DFT results

| crystal | symmetry | method | remark | result |
|---|---|---|---|---|
| Bi1 Pb1 | R-3m | r2SCAN meta-GGA | - | cell volume (hexagonal axes, Z = 3) 203.6 Å³ |
| YbNi4Au | F-43m | HSEsol | doubtful | cell volume (24 atoms) 328.5 Å³ |